Computed values

Task: estimate the r2SCAN with HSE06 band edges result for an Al-for-Ge substitution in ilmenite-type ZnGeO3 (in the growth that favours it most) (remark: further charges may be stable).
Answer: formation energy with the Fermi level at midgap 0.92 eV

Q: What does PET-OMat-S (machine-learned potential) give for Al2 As1 In4 N3 P2 (R3)?
A: The formation enthalpy is -0.08 eV atom⁻¹.

Q: What does hybrid DFT (HSE06) give for Cu5O2(AsO4)2 (P-1)?
A: The frequency of the highest optical mode at Γ calculated with the HSE06 hybrid functional, neglecting LO–TO splitting is 870 cm^-1, the dS/dΩ of the strongest Raman line with ω > 50 cm⁻¹ (HSE06) is 157.6 10⁻⁹ per cm and steradian, the total Raman scattering efficiency above 50 cm⁻¹ (HSE06, LO modes excluded) is 819.9 10⁻⁹ per cm and steradian and the fraction of the total integrated Raman intensity in the strongest peak (HSE06) is 19 %.

Q: What does DFT (r2SCAN) give for La2Rh3Ga9 (Cmcm)?
A: The theoretical density is 8.25 g cm⁻³, the energy relative to the most stable decomposition products is -21 meV per atom, the cohesive energy (E_coh) is 4.30 eV atom⁻¹ and the electronic DOS g(EF) is 0.32 per eV per atom.

Task: estimate the DFT (r2SCAN) result for TlSbF6 (R-3m) (remark: has imaginary modes).
Answer: largest imaginary phonon frequency -45 cm^-1, ω_max 674 cm^-1 and highest LO phonon frequency at Γ 672 cm^-1

Q: What does DFT (r2SCAN) give for μ-Nb6Fe7 (R-3m)?
A: The net magnetic moment μ is 0.00 μB/atom.

Q: What does hybrid DFT (HSE06) give for ordered NbRuSb0.5As0.5 (Pm)?
A: The theoretical band gap Eg is 0.94 eV.

Q: What does r2SCAN+rVV10 give for Br1 Cd1 Cl2 K1 (Pnma) (no spin)?
A: The formation enthalpy is -1.66 eV atom⁻¹.

Task: estimate the a fit to the RPA's screening (on r2SCAN's bands) result for Ca2 Pb1 S3 (P-3m1).
Answer: screening wavenumber 1.24 Å⁻¹

Q: What does DFT (PBEsol) give for N6 Ta1 W4 Zr1 (P-6m2) (on the lattice of TaW4MoN6)?
A: The average DOS within approximately ±0.4 eV of the Fermi level is 0.393 states/eV per atom.

Q: What does r2SCAN+rVV10 give for Cr1 Ni2 Te3 (P2_1/m)?
A: The single-crystal elastic constant C44 is 30.0 GPa, the single-crystal elastic constant C55 is 19.2 GPa, the single-crystal elastic constant C66 is 17.3 GPa, the single-crystal elastic constant C15 is 3.6 GPa, the single-crystal elastic constant C25 is 0.7 GPa and the single-crystal elastic constant C35 is 18.0 GPa.

Q: What does DFT (r2SCAN) give for Al4 La1 (I4/mmm)?
A: The electrical resistivity along the a axis at room temperature is 26 μΩ-cm and the c-axis resistivity at room temperature is 20 μΩ-cm.

Task: estimate the DFT (r2SCAN) result for Cu at an interstitial site in InGaZnO4 glass (mean over sites) (remark: the same calculation in HSE06 failed its lab check; a learned potential made the glass).
Answer: (3+/2+) thermodynamic transition level above the valence band edge -0.04 eV and (2+/+) thermodynamic transition level above the valence band edge 1.09 eV

Q: What does r2SCAN+rVV10 with HSE06 band edges give for Pnma LaLuO3(001) on Pbcn Rh2S3(001)?
A: The valence-band edge of the film above that of the substrate is -1.91 eV and the conduction-band edge of the film above that of the substrate is 3.50 eV.

Task: estimate the DFT (r2SCAN) result for Ba4 O12 Os3 Zr1 (R-3m).
Answer: effective mass of holes in the a–b plane 4.8 mₑ and hole effective mass along [001] 3.7 mₑ

Task: estimate the DFT (r2SCAN) result for Ho1 Pt1 (Pnma).
Answer: single-crystal elastic constant C44 48.9 GPa, single-crystal elastic constant C55 35.6 GPa and single-crystal elastic constant C66 49.7 GPa